Computed values

With DFT (r2SCAN), we obtain for Al2Ir2Co2MnZr (space group P-4m2, #115) an electrons per atom (filled shells, Zr 4d) of 3.2, a band centre from the Fermi level (filled shells, Zr 4d) of -3.20 eV, an electrons per atom (filled shells, Mn 3d) of 5.6, a band centre from the Fermi level (filled shells, Mn 3d) of -2.46 eV, an electrons per atom (filled shells, Co 3d) of 7.9 and a band centre from the Fermi level (filled shells, Co 3d) of -1.80 eV.
Calculations on K2UPuO6 (space group Fm-3m) with DFT (r2SCAN) yield an effective density of valence states at 300 K of 3.5e+20 per cm³, a distance to the next valence band of its spin of 0.10 eV and a distance to the valence top of the other spin of 1.37 eV.
Calculations on SrMn4O8 (space group C2/m) (at 600 K) with r2SCAN+U yield a lattice thermal conductivity (a) of 4.6 W/(m K), a lattice thermal conductivity (b) of 9.4 W/(m K) and a lattice thermal conductivity (c) of 3.2 W/(m K).
Calculations on a Te antisite on the Hg site in HgMg3Te4 (space group P-43m, #215) with hybrid DFT (HSE06) (remark: further charges may be stable) yield a transition level above valence band (+2/+1) of 0.43 eV, a transition level below conduction band (+2/+1) of 1.56 eV, a transition level above valence band (+1/0) of 0.66 eV, a transition level below conduction band (+1/0) of 1.32 eV, a transition level above valence band (0/-2) of 1.76 eV and a transition level below conduction band (0/-2) of 0.23 eV.
Calculations on LuScSe4 (space group P4mm) (1 + 1 superlattice) with DFT (r2SCAN) yield an energy of formation of -1.54 eV/atom.
With DFT (r2SCAN), we obtain for Li3Ce2PuS6 (space group C2/m) a mean Bader basin volume (Li) of 4.1 Å³, a mean Bader basin volume (Ce) of 19.9 Å³, a mean Bader basin volume (Pu) of 20.2 Å³ and a mean Bader basin volume (S) of 32.4 Å³.
Calculations on YPd3 on ZnO(000-1) with DFT (r2SCAN) yield an interface energy of -0.42 J/m².
With DFT (r2SCAN), we obtain for Ca4OCl6 (space group P63mc) a volume of 22.1 Å³/atom.
Calculations on CuTlTe (space group P-6m2, #187) with r2SCAN+rVV10 yield an energy of formation of -0.17 eV/atom.
Calculations on the (101) face of WCaBa2O6 (space group I4/m, #87) (terminated by half a layer of Ca over BaO) with DFT (r2SCAN) yield a tensile surface stress averaged over directions of 0.4 N/m.
With r2SCAN + spin-orbit coupling, we obtain for stannite CuZn2InS4 (space group I-42m) (remark: The undoped crystal's own electrons and holes change the coefficient by 10 μV/K or more up to 10¹⁸ per cm³ at 900 K, and the second set's often at heavier doping and lower temperature too. Those values hang on the gap, and on giving electrons and holes the same relaxation time. r2SCAN usually makes a gap too narrow. HSE06 gives these bands a gap of 2.04 eV) a undoped conductivity over relaxation time (900 K) of 0.0065 ×10¹⁸ per Ω m s.
Calculations on Pa2ThO7 (space group R-3m, #166) with DFT (r2SCAN) yield a volume of 13.9 Å³/atom.
With DFT (r2SCAN), we obtain for BaTcO4 (space group I41/a) a field gradient Vzz (Ba) of -3.23 ×10²¹ V/m², a field gradient's asymmetry (Ba) of 0.00, a quadrupole coupling size (Ba) of 18.4 MHz, a highest NQR line (Ba) of 9.20 MHz, a field gradient Vzz (Tc) of -7.90 ×10²¹ V/m² and a field gradient's asymmetry (Tc) of 0.00.
With r2SCAN+rVV10, we obtain for Sc2CaTe4 (space group Cmcm, #63) an energy of formation of -1.54 eV/atom.
With DFT (r2SCAN), we obtain for Ta2CSi (space group Pmc2_1, #26) a density of states within about 0.2 eV of the Fermi level of 0.295 states/eV per atom.
With r2SCAN+U, we obtain for K2NpI4Cl2 (space group C2/m) a quadrupole coupling size (I) of 219 MHz, a highest NQR line (I) of 62.1 MHz, a field gradient Vzz (Cl) of 3.40 ×10²¹ V/m², a field gradient's asymmetry (Cl) of 0.04, a quadrupole coupling size (Cl) of 6.72 MHz and a highest NQR line (Cl) of 3.36 MHz.